Computed values

Calculations on WS2/Mo0.25W0.75Se2 bilayer with r²SCAN+rVV10 with HSE06 band edges yield a conduction-band offset (WS2 minus Mo0.25W0.75Se2) of -0.191 eV.
Calculations on ZrSe2/SiH bilayer with r²SCAN+rVV10 with HSE06 band edges yield a conduction-band offset (ZrSe2 minus SiH) of -2.29 eV.